Task: estimate the r2SCAN result for Dy2Cu(SO4)2(TeO3)2 (P-1) (at 600 K).
Answer: size of cubic forces relative to harmonic forces in per cent for classical thermal motion 19, 4ph percentage of the scattering rate of heat-carrying modes 24 and coherence contribution to lattice thermal conductivity in percent 32

Q: What does r2SCAN+U give for Ni1 O3 V1 (P-1, #2) (at T = 600 K)?
A: The size of cubic forces relative to harmonic forces in per cent for classical thermal motion is 21, the 4ph percentage of the scattering rate of heat-carrying modes is 9 and the coherence contribution to lattice thermal conductivity in percent is 11.

Q: What does r2SCAN give for Be1 Cd1 Se2 (I-42d, #122) (at T = 600 K)?
A: The size of cubic forces relative to harmonic forces in per cent for classical thermal motion is 28, the 4ph percentage of the scattering rate of heat-carrying modes is 18 and the coherence contribution to lattice thermal conductivity in percent is 5.

Q: What does r2SCAN+U give for Co1 O6 W1 Zn2 (R3, #146) (at T = 300 K)?
A: The size of cubic forces relative to harmonic forces in per cent for classical thermal motion is 17, the 4ph percentage of the scattering rate of heat-carrying modes is 14 and the coherence contribution to lattice thermal conductivity in percent is 20.

Task: estimate the r2SCAN result for As4 Ge1 Si1 Zn2 (I-4, #82) (at T = 600 K).
Answer: size of cubic forces relative to harmonic forces in per cent for classical thermal motion 23, 4ph percentage of the scattering rate of heat-carrying modes 17 and coherence contribution to lattice thermal conductivity in percent 2

Task: estimate the r2SCAN result for Fe1 Ga1 Hf1 Ir1 (F-43m, #216) (at T = 300 K).
Answer: size of cubic forces relative to harmonic forces in per cent for classical thermal motion 12, 4ph percentage of the scattering rate of heat-carrying modes 5 and coherence contribution to lattice thermal conductivity in percent 1

Task: estimate the r2SCAN+U result for F6 Mn1 Zn1 (P-31c, #163) (at T = 600 K).
Answer: size of cubic forces relative to harmonic forces in per cent for classical thermal motion 24, 4ph percentage of the scattering rate of heat-carrying modes 18 and coherence contribution to lattice thermal conductivity in percent 21

Q: What does r2SCAN give for P1 S1 Tb1 (Pnma, #62) (at T = 600 K)?
A: The size of cubic forces relative to harmonic forces in per cent for classical thermal motion is 23, the 4ph percentage of the scattering rate of heat-carrying modes is 9 and the coherence contribution to lattice thermal conductivity in percent is 7.

Q: What does r2SCAN give for I6 O18 Rb2 Ti1 (R-3, #148) (at T = 600 K)?
A: The size of cubic forces relative to harmonic forces in per cent for classical thermal motion is 23, the 4ph percentage of the scattering rate of heat-carrying modes is 18 and the coherence contribution to lattice thermal conductivity in percent is 59.

Q: What does r2SCAN give for fergusonite LaNbO4 (C2/c) (at 300 K)?
A: The size of cubic forces relative to harmonic forces in per cent for classical thermal motion is 15, the 4ph percentage of the scattering rate of heat-carrying modes is 21 and the coherence contribution to lattice thermal conductivity in percent is 16.

Task: estimate the r2SCAN result for Ca1 N2 Zr1 (R-3m, #166) (at T = 300 K).
Answer: size of cubic forces relative to harmonic forces in per cent for classical thermal motion 12, 4ph percentage of the scattering rate of heat-carrying modes 8 and coherence contribution to lattice thermal conductivity in percent 2

Q: What does r2SCAN+rVV10 give for O1 Rb6 Te2 (P-3m1, #164) (at T = 300 K)?
A: The size of cubic forces relative to harmonic forces in per cent for classical thermal motion is 25, the 4ph percentage of the scattering rate of heat-carrying modes is 19 and the coherence contribution to lattice thermal conductivity in percent is 17.

Q: What does r2SCAN+U give for Hf1 O4 V1 (C2/m, #12) (at T = 600 K)?
A: The size of cubic forces relative to harmonic forces in per cent for classical thermal motion is 20, the 4ph percentage of the scattering rate of heat-carrying modes is 14 and the coherence contribution to lattice thermal conductivity in percent is 14.

Task: estimate the r2SCAN result for Eu2Sn2O7 pyrochlore (at T = 600 K).
Answer: size of cubic forces relative to harmonic forces in per cent for classical thermal motion 21, 4ph percentage of the scattering rate of heat-carrying modes 8 and coherence contribution to lattice thermal conductivity in percent 14

Q: What does r2SCAN+U give for O5 U1 V1 (Pbcm, #57) (at T = 300 K)?
A: The size of cubic forces relative to harmonic forces in per cent for classical thermal motion is 14, the 4ph percentage of the scattering rate of heat-carrying modes is 7 and the coherence contribution to lattice thermal conductivity in percent is 9.

Q: What does r2SCAN give for B2 Fe4 Mn1 Si1 (I4/mcm, #140) (at T = 600 K)?
A: The size of cubic forces relative to harmonic forces in per cent for classical thermal motion is 19, the 4ph percentage of the scattering rate of heat-carrying modes is 9 and the coherence contribution to lattice thermal conductivity in percent is 5.

Q: What does r2SCAN+U give for Ga2 O7 V2 (C2/c, #15) (at T = 300 K)?
A: The size of cubic forces relative to harmonic forces in per cent for classical thermal motion is 16, the 4ph percentage of the scattering rate of heat-carrying modes is 9 and the coherence contribution to lattice thermal conductivity in percent is 23.

Task: estimate the r2SCAN result for α-LiSiON (at T = 300 K).
Answer: size of cubic forces relative to harmonic forces in per cent for classical thermal motion 14, 4ph percentage of the scattering rate of heat-carrying modes 5 and coherence contribution to lattice thermal conductivity in percent 2

Task: estimate the r2SCAN result for B2 Co1 Y1 (Pnma, #62) (at T = 300 K).
Answer: size of cubic forces relative to harmonic forces in per cent for classical thermal motion 14, 4ph percentage of the scattering rate of heat-carrying modes 4 and coherence contribution to lattice thermal conductivity in percent 1

Task: estimate the r2SCAN result for Ag2 O4 Sc1 Y1 (P-3m1, #164) (at T = 600 K).
Answer: size of cubic forces relative to harmonic forces in per cent for classical thermal motion 27, 4ph percentage of the scattering rate of heat-carrying modes 25 and coherence contribution to lattice thermal conductivity in percent 9

Task: estimate the r2SCAN result for Ba2 O6 Se1 Sr1 (Fm-3m, #225) (at T = 600 K).
Answer: size of cubic forces relative to harmonic forces in per cent for classical thermal motion 17, 4ph percentage of the scattering rate of heat-carrying modes 31 and coherence contribution to lattice thermal conductivity in percent 20

Task: estimate the r2SCAN result for Zn3Ga2Cr12S24 (I-4m2) (at 600 K).
Answer: size of cubic forces relative to harmonic forces in per cent for classical thermal motion 22, 4ph percentage of the scattering rate of heat-carrying modes 7 and coherence contribution to lattice thermal conductivity in percent 6

Task: estimate the r2SCAN+rVV10 result for Ca1 Se6 Sr5 (C2/m, #12) (at T = 600 K).
Answer: size of cubic forces relative to harmonic forces in per cent for classical thermal motion 26 and 4ph percentage of the scattering rate of heat-carrying modes 19

Q: What does r2SCAN give for BaRhIrO6 (P312) (at 600 K)?
A: The size of cubic forces relative to harmonic forces in per cent for classical thermal motion is 23, the 4ph percentage of the scattering rate of heat-carrying modes is 16 and the coherence contribution to lattice thermal conductivity in percent is 15.

Q: What does r2SCAN give for Ir1 O6 Pd1 Sr2 (C2/m, #12) (at T = 600 K)?
A: The size of cubic forces relative to harmonic forces in per cent for classical thermal motion is 23, the 4ph percentage of the scattering rate of heat-carrying modes is 16 and the coherence contribution to lattice thermal conductivity in percent is 12.

Q: What does r2SCAN give for B2 IrAl (at T = 300 K)?
A: The size of cubic forces relative to harmonic forces in per cent for classical thermal motion is 13, the 4ph percentage of the scattering rate of heat-carrying modes is 19 and the coherence contribution to lattice thermal conductivity in percent is 0.00.

Q: What does r2SCAN+rVV10 give for Al1 Ga1 Sr1 Te4 (P4/nbm, #125) (at T = 600 K)?
A: The size of cubic forces relative to harmonic forces in per cent for classical thermal motion is 27, the 4ph percentage of the scattering rate of heat-carrying modes is 14 and the coherence contribution to lattice thermal conductivity in percent is 11.

Q: What does r2SCAN+U give for F6 Fe1 Ti1 (P-1, #2) (at T = 300 K)?
A: The size of cubic forces relative to harmonic forces in per cent for classical thermal motion is 21, the 4ph percentage of the scattering rate of heat-carrying modes is 19 and the coherence contribution to lattice thermal conductivity in percent is 17.

Q: What does r2SCAN+rVV10 give for ordered SrTe0.5Se0.5 (R-3m, #166) (at T = 300 K)?
A: The size of cubic forces relative to harmonic forces in per cent for classical thermal motion is 19, the 4ph percentage of the scattering rate of heat-carrying modes is 15 and the coherence contribution to lattice thermal conductivity in percent is 1.

Q: What does r2SCAN give for Be1 La3 S7 V1 (P6_3, #173) (at T = 600 K)?
A: The size of cubic forces relative to harmonic forces in per cent for classical thermal motion is 26, the 4ph percentage of the scattering rate of heat-carrying modes is 9 and the coherence contribution to lattice thermal conductivity in percent is 27.

Task: estimate the r2SCAN+U result for Mn2 Ni1 O24 P6 Ti3 (R3, #146) (at T = 600 K).
Answer: size of cubic forces relative to harmonic forces in per cent for classical thermal motion 19, 4ph percentage of the scattering rate of heat-carrying modes 25 and coherence contribution to lattice thermal conductivity in percent 60

Task: estimate the r2SCAN result for Nb8 O14 Sr1 (Pbam, #55) (at T = 300 K).
Answer: size of cubic forces relative to harmonic forces in per cent for classical thermal motion 14, 4ph percentage of the scattering rate of heat-carrying modes 10 and coherence contribution to lattice thermal conductivity in percent 15